* Ce2PO2 (P-3m1, no. 164): DFT (r2SCAN) M_tot per f.u. 0.00 μB
* K2NpCl6 (potassium neptunium chloride) (C2/m, no. 12): r2SCAN+rVV10 magnetic moment 3.00 μB per formula unit
* NbFeGe (niobium iron germanide) (Pnma, no. 62): DFT (r2SCAN) magnetic moment per formula unit 0.00 μB
* intermetallic MnRu2Bi (Fm-3m, no. 225): OFR2 (remark: another spin order may be lower) magnetic moment 4.04 μB/formula unit